HSE06 hybrid DFT predicts that BiCuO$_2$ (C2/m, #12) has a unit cell volume (16 atoms) of 283.3 Å³ and a volume per atom of 17.71 Å³.